Computed values

Within r2SCAN+D3(BJ), trigonal InGaAlAs3 (P3m1) is found to have a unit cell volume (6 atoms) of 145.9 Å³ and a volume per atom of 24.32 Å³.